DFT results

r2SCAN+rVV10 predicts that the PtSn(10-10)/NiSi(001) interface has a work of separation of 2.13 J/m^2, a shortest distance across the interface of 2.39 Å and a CPD of -0.102 eV. r2SCAN+rVV10 predicts that the AuSn(10-11)/hexagonal CdSe(10-10) interface (remark: this method failed a lab check: work of separation) has a work of separation of 0.805 J/m^2. r2SCAN+rVV10 gives the Ag(100)/PtGe2(101) interface a work of separation of 1.97 J/m^2 and a shortest distance across the interface of 2.70 Å. r2SCAN+rVV10 predicts that the Dy2O3(110)/c-BN(110) interface has a work of separation of 1.84 J/m^2, a shortest distance across the interface of 1.48 Å and an interface dipole barrier of -3.03 eV. r2SCAN+rVV10 gives P-3m1 Ti2O(01-11) on Pnma CaTiO3(001) (remark: this method failed a lab check: work of separation) a work of separation of 1.99 J/m^2. r2SCAN+rVV10 gives the Sc2C(0001)/CaF2(111) interface (remark: this method failed a lab check: work of separation) a work of separation of 0.824 J/m^2. r2SCAN+rVV10 gives Fm-3m PrN(100) on R-3m GaGeTe(0001) a work of separation of 0.53 J/m^2, a shortest distance across the interface of 3.44 Å and an interface dipole barrier of -1.24 eV. r2SCAN+rVV10 gives Fm-3m Rh(111) on Pm-3m SrHg(111) a work of separation of 2.52 J/m^2, a shortest distance across the interface of 2.69 Å and a CPD of 2.25 eV. r2SCAN+rVV10 predicts that the Ru2Si(001)/Zr2Si(101) interface, lattice match 3 has a work of separation of 4.22 J/m^2, a shortest distance across the interface of 2.37 Å and a CPD of 1.37 eV. r2SCAN+rVV10 predicts that the Ru(0001)/Pt3Te4(0001) interface has a work of separation of 2.16 J/m^2, a shortest distance across the interface of 2.56 Å and a CPD of 0.43 eV. r2SCAN+rVV10 gives the KF(100)/Bi2O2Se(101) interface a work of separation of 0.410 J/m^2, a shortest distance across the interface of 2.55 Å and an interface dipole barrier of -0.817 eV. r2SCAN+rVV10 gives the Mg(0001)/Ni3S2(10-11) interface a work of separation of 1.55 J/m^2, a shortest distance across the interface of 2.43 Å and a CPD of -0.857 eV. r2SCAN+rVV10 gives the interface between TiN(001) and Ta-terminated ε-TaN-type TaN(0001) a work of separation of 3.67 J/m^2, a metal–substrate work of adhesion Wa (not exceeding 2σ_metal) of 3.56 J/m^2 and an interface distance d_int of 2.07 Å. r2SCAN+rVV10 predicts that the interface between Ru(0001) and MgF2(110) (remark: this method failed a lab check: a work of adhesion's change between two substrates) has a work of separation of 0.75 J/m^2, a metal–substrate work of adhesion Wa (not exceeding 2σ_metal) of 0.75 J/m^2 and a θc of 140 deg. r2SCAN+rVV10 predicts that the BeS(111)B/Y2SiO5(10-1) interface has a work of separation of 1.73 J/m^2, a shortest distance across the interface of 1.54 Å and an interface dipole barrier of 2.72 eV. r2SCAN+rVV10 predicts that the La4Ti3O12(10-14)/HfSe3(001) interface has a work of separation of 0.269 J/m^2, a shortest distance across the interface of 2.94 Å and an interface dipole barrier of 0.224 eV.